Calculated properties

compound  space group  method  result
LiCuInGaTe₄  I-4  DFT (PBEsol)  unit-cell volume (Z = 2) 467.7 Å³; volume per atom 29.23 Å³
BaIrRhO₆  P312  DFT (PBEsol)  unit-cell volume (Z = 1) 132.0 Å³
SnGeSSe₃  P2₁/m  r2SCAN+D3(BJ)  unit-cell volume 286.2 Å³; number of atoms in the cell 12
LiNiO₂  C2/m  r2SCAN+U  unit-cell volume 334.4 Å³; number of atoms in the cell 40; volume per atom 8.360 Å³
Ta4W2Mo3  P-3m1  SOGGA  unit-cell volume (Z = 1) 146.0 Å³
NbPt₃  Pm-3m  MACE-MPA-0 (machine-learned potential)  unit-cell volume 63.92 Å³; number of formula units Z 1
HgHfPd  P4/nmm  BEEF-vdW  unit-cell volume (6 atoms) 124.6 Å³
Ni₁₀Al₂Se₃S  Amm2  rev-vdW-DF2  unit-cell volume (32 atoms) 457.0 Å³
cubic CsPbBr₃  Pm-3m  DFT (PBEsol)  unit-cell volume 203.2 Å³; number of atoms in the cell 5
Sr₆P₃O  Cmc2₁  r2SCAN+rVV10  unit-cell volume 1232 Å³; number of atoms in the cell 40; volume per atom 30.80 Å³
MgCu2I4  I-42m  r2SCAN meta-GGA  unit-cell volume (14 atoms) 456.8 Å³
Nb₄CuGaC₂  P-6m2  r2SCAN meta-GGA  unit-cell volume 113.4 Å³; number of atoms in the cell 8; volume per atom 14.18 Å³
NaNi₂CoO₆  C2/m  r2SCAN+U+rVV10  unit-cell volume (Z = 2) 219.8 Å³; volume per atom 10.99 Å³
ZnTiN₂  I-42d  DFT (PBEsol)  unit-cell volume (16 atoms) 188.7 Å³
Ni₂Co₅Ru₃  Amm2  DFT (PBEsol)  unit-cell volume 224.3 Å³; number of formula units Z 2
YCd₄O(BO₃)₃  Cm  revTPSS  unit-cell volume 431.3 Å³; number of atoms in the cell 36; volume per atom 11.98 Å³